First-principles data

Calculations on Cd4MgS5 [I-4m2] with GGA-PBEsol yield a bulk modulus K of 60 GPa.

With r2SCAN+rVV10, we obtain for a tetragonal MgF2 (100)/fluorite-type NiSi2 (110) junction (remark: this method missed its lab check) a bulk-crystal DC dielectric constant of the film material in the thickness direction of 5.29 and an optical dielectric constant of the film's bulk crystal along the film normal of 1.96.

With HSE06 + spin-orbit coupling, we obtain for p-type transport in Zn2OS [I-42d] a maximum power factor divided by relaxation time at 300 K with a Seebeck coefficient magnitude of at least 100 μV/K of 9.0 ×10¹⁰ W/(m K² s).

Calculations on a wurtzite-stannite copper zinc germanium sulfide(110) slab (top layer ZnS, then CuS, from the bulk band edges) with HSE06 yield a surface IP of 5.50 eV.

Calculations on cubic AlSb (100) on a zinc-blende ZnTe (100) substrate, coincidence cell 2 with r2SCAN+rVV10 yield a valence band lineup (AlSb measured from ZnTe) of 0.03 eV.

Calculations on conduction electrons in Cu2SrSiSe4 [I222] with r2SCAN + spin-orbit coupling (remark: The undoped crystal's own electrons and holes change the coefficient by 10 μV/K or more up to 10¹⁸ per cm³ at 900 K, and the second set's often at heavier doping and lower temperature too. Those values hang on the gap, and on giving electrons and holes the same relaxation time. r2SCAN usually makes a gap too narrow. HSE06 gives these bands a gap of 1.31 eV) yield a Seebeck coefficient at 600 K and a carrier concentration of 1e+18 cm⁻³ of -463 μV/K, a Seebeck coefficient at 600 K and a carrier concentration of 1e+19 cm⁻³ of -271 μV/K and a Seebeck coefficient at 600 K and a carrier concentration of 1e+20 cm⁻³ of -106 μV/K.

Calculations on gallium(II) sulfide (GaS) [P-6m2] (for T = 600 K) with r2SCAN+rVV10 yield a third-order force as a percentage of the second-order force for classical thermal displacements of 23, a percentage share of four-phonon interactions in the scattering of heat-conducting phonons of 20 and a percentage contribution of tunneling to thermal conductivity of 1.

With r2SCAN+rVV10, we obtain for a rhombohedral LaAlO3 (11-20)/pyrochlore Ca2Nb2O7 (110) junction an ideal work of separation (W_sep) of 0.850 J m⁻², a closest atomic contact across the interface of 1.89 Å and an interface dipole potential step ΔV of 1.04 eV.

Calculations on Sn4Ag2La3 [C2/m] with r²SCAN yield an unscreened Drude ħω_p of 2.62 eV, a lowest of the three principal unscreened plasma energies of 2.17 eV, an energy of the lowest-lying plasmon of 12.52 eV, a solar absorptance of an opaque sample of 49 %, a visible light transmittance of a 10 nm film of 24 % and a bandwidth of hyperbolic dispersion of 0.00 eV.

With r2SCAN+rVV10, we obtain for GaAgBa4S6 [P2_1/c] a formation energy relative to the convex hull of 0.0 meV per atom, an E_coh per atom of 4.69 eV atom⁻¹ and a ρ_calc of 4.71 g/cm^3.

With r2SCAN+rVV10, we obtain for a 2D sheet of manganese(II) bromide (MnBr2) [P6_3mc] (N = 2 layers) a cleavage energy of 0.21 J m⁻².

With r2SCAN+D3(BJ), we obtain for ZrHfCa2O6 [C2/m] an electron effective mass of 0.76 m₀.

With r²SCAN, we obtain for Au7Cu5Y [Imm2] a R(450 nm) of 53 %, a R(550 nm) of 59 %, a R(633 nm) of 71 % and a R(650 nm) of 73 %.

With r2SCAN+U, we obtain for bismuth nickelate (BiNiO3) [R3] (for T = 600 K) a cutoff frequency for 50% of the phonon heat transport of 46 cm⁻¹ and a cutoff frequency for 90% of the phonon heat transport of 95 cm⁻¹.

With r2SCAN+rVV10, we obtain for C10H18N2O7Zn [P-1] a C 2p PDOS per atom integrated over occupied states of 2.7, a normalized first moment of the occupied C 2p projected density of states about the VBM of -4.45 eV, an O 2p PDOS per atom integrated over occupied states of 4.9 and a normalized first moment of the occupied O 2p projected density of states about the VBM of -3.07 eV.

Calculations on Zn2AuCu [P4/mmm] with r²SCAN yield a G of 36.7 GPa, a Young's modulus of 101 GPa, a transverse contraction ratio of 0.37, a ρ_calc of 11.5 g/cm^3, a hydrostatic bulk modulus of 134 GPa and a Ranganathan–Ostoja-Starzewski anisotropy index of 2.6.

Calculations on Mg2CoCr3S8 [R-3m] with r²SCAN (remark: without LO-TO splitting) yield a highest-frequency Γ mode without LO–TO splitting of 405 cm⁻¹.

Calculations on PtSrO3 [Cmcm] with r2SCAN + spin-orbit coupling (remark: The undoped crystal's own electrons and holes change the coefficient by 10 μV/K or more up to 10¹⁸ per cm³ at 900 K, and the second set's often at heavier doping and lower temperature too. Those values hang on the gap, and on giving electrons and holes the same relaxation time. r2SCAN usually makes a gap too narrow. HSE06 gives these bands a gap of 2.86 eV) yield a ni(900 K) of 1.9e+17 cm^-3.

With r²SCAN, we obtain for Ru5VTa4 [P4/mmm] a minimum V–Ru interatomic distance of 2.57 Å and a minimum Ta–Ru interatomic distance of 2.69 Å.

With r²SCAN, we obtain for Y8SiSe4S3 [R-3m] a free-carrier plasma frequency of 3.60 eV, a Fermi-surface rms average of vF of 5.60 ×10⁵ m/s, a ρ0λ product of 23.1 ×10⁻¹⁶ Ω m², a lowest Drude plasma frequency of 3.05 eV, a ħω_p (max) of 3.85 eV and an electrical resistivity times electron mean free path (ρ·λ) for transport along the best axis of 20.3 ×10⁻¹⁶ Ω m².

Calculations on PbScIO6 [P312] with HSE06 yield a min. optical phonon freq. at Γ (imag. as negative) of 70.39 cm⁻¹.

Calculations on ZnCoZrSc [P4mm] with MACE-MPA-0 (machine-learned potential) yield a min. optical phonon freq. at Γ (imag. as negative) of 92.76 cm⁻¹.

With r2SCAN+SOC, we obtain for V2Ta3CN4 [P3m1] an atomic volume of 10.1 Å³/atom.

With HSE06, we obtain for Pt8Zr [I4/mmm] a near-Fermi-level density of states (DOS, window half-width ≈ 0.4 eV) of 0.671 states/eV per atom.

With r2SCAN+rVV10, we obtain for Bi2InRbCs2 [Ibam] a minimum In–Bi interatomic distance of 3.01 Å, a minimum Rb–Bi interatomic distance of 3.66 Å and a minimum Cs–Bi interatomic distance of 3.82 Å.

Calculations on DyIr2Si2 [P4/nmm] with r²SCAN yield an unscreened Drude ħω_p of 4.17 eV, a lowest of the three principal unscreened plasma energies of 2.36 eV, an energy of the lowest-lying plasmon of 20.41 eV, a plasmonic figure of merit −ε′/ε″ at 633 nm of 0.06, a solar absorptance of an opaque sample of 45 % and a visible light transmittance of a 10 nm film of 30 %.

With r²SCAN, we obtain for fluorite-type thulium dihydride an ωp of 5.1 eV, an rms Fermi velocity of 0.75 ×10⁶ m/s, a N_↑(EF) + N_↓(EF) of 0.19 per eV per atom, an Eliashberg coupling constant λ of 0.32, a transport electron-phonon coupling constant of 0.41 and a λtr-weighted median phonon energy of 15 meV.

With r²SCAN, we obtain for luzonite-type InGa3P4 [P-43m] an αV/3 at 300 K of 5.4 ppm/K, a linear thermal expansivity α averaged over the range 300–1000 K of 6.2 ppm/K, a fully quasi-harmonic thermal expansion coefficient at 300 K of 5.5 ppm/K, an average Gruneisen parameter at 300 K of 0.77, a thermal pressure coefficient at 300 K of 1.3 MPa/K and a zero-point volume expansion of 0.45 % of volume.

With r²SCAN, we obtain for Al5N4P [I-4m2] a lattice constant a of 3.255 Å and a length of lattice vector c of 22.69 Å.

Calculations on ZnHg3SeTe3 [Pmm2] ((001)-plane biaxial strain: +1.6%) with GAM yield a min. optical phonon freq. at Γ (imag. as negative) of 20.72 cm⁻¹.

With r²SCAN, we obtain for Zn5Te4Se [P3m1] an atomic volume of 27.4 Å³/atom.

Calculations on Ir2Y3Ge3 [Cmcm] with r²SCAN yield an unscreened Drude ħω_p of 3.02 eV, a lowest of the three principal unscreened plasma energies of 2.36 eV, an energy of the lowest-lying plasmon of 16.63 eV, a solar absorptance of an opaque sample of 51 %, a visible light transmittance of a 10 nm film of 34 % and a bandwidth of hyperbolic dispersion of 0.00 eV.